Within r²SCAN+rVV10, MnP<sub>2</sub>S<sub>6</sub> (C2) (for T = 600 K) is found to have a frequency below which heat is carried in 100 nm grains (50%) of 67 cm-1 and a frequency below which heat is carried in 100 nm grains (90%) of 133 cm-1.
Within r2SCAN meta-GGA, Sc<sub>4</sub>ZrAu<sub>5</sub> (Pmmm) is found to have a sizes of spin moments (with spin-orbit coupling, Zr) of 0.50 μB and a net spin moment (with spin-orbit coupling) of 0.81 μB per formula unit.
Within HSE06 hybrid DFT, LaGaTe<sub>2</sub> (P2<sub>1</sub>/m) is found to have a theoretical band gap of 1.52 eV.
Ce<sub>2</sub>GdMn<sub>6</sub>Si<sub>6</sub> (Fmmm) was studied in SevenNet-0 (machine-learned potential), where its formation energy equals -0.62 eV/atom.
Ca<sub>8</sub>BiAs<sub>5</sub> (I-4) was studied in r²SCAN+rVV10, where its states at Fermi level with spin-orbit coupling equals 0.44 per eV per atom.
Within r2SCAN meta-GGA, the (101) facet of Cu<sub>4</sub>Se<sub>5</sub>S (Pmmn) is found to have a surface energy of 0.34 J/m2.
HfRhAl (Pnma) was studied in r2SCAN meta-GGA, where its plasma frequency equals 2.68 eV, its rms Fermi velocity equals 3.55 ×10⁵ m/s, its resistivity times mean free path equals 25.9 ×10⁻¹⁶ Ω m², its lowest plasma frequency equals 2.44 eV, its highest plasma frequency equals 2.96 eV and its resistivity times mean free path along best axis equals 23.0 ×10⁻¹⁶ Ω m².
C on O's site next to Mg on Si's site in alpha-quartz SiO2 (P3221) was studied in PBE0 (remark: C_O–Mg_Si(+1) may not be converged), where its binding energy (positive if they attract) (C_O(+2) + Mg_Si(-1) → C_O–Mg_Si(+1)) equals 7.67 eV.
Within PBE0, O-site C neighboring Hf-site W in monoclinic hafnium(IV) oxide (P2<sub>1</sub>/c) (remark: the host may rearrange around C_O–W_Hf(+8); C_O–W_Hf(+8) may not be converged; C_O–W_Hf can rearrange into a lower defect; the host may rearrange around C_O(+6); C_O(+6) may not be converged) is found to have a binding energy (positive if they attract) (C_O(+6) + W_Hf(+2) → C_O–W_Hf(+8)) of -2.55 eV.
ScSbIn<sub>2</sub>O<sub>6</sub> (R3) (periodic 1/1 multilayer) was studied in OFR2, where its volume equals 13.0 Å³/atom.
a rutile IrO<sub>2</sub>(100)/rhombohedral BiFeO<sub>3</sub>(11-20) Schottky contact was studied in r²SCAN+rVV10 with HSE06 band edges (remark: this method failed a lab check: a barrier's change between two metals on one substrate), where its electron barrier equals 1.47 eV and its hole barrier equals 1.91 eV.
The neutral H interstitial in Hf<sub>5</sub>TaC<sub>2</sub> (P3m1) (32-atom host supercell, chemical potentials taken from the elemental phases) was studied in SevenNet-l3i5 (machine-learned potential), where its formation energy equals -0.88 eV.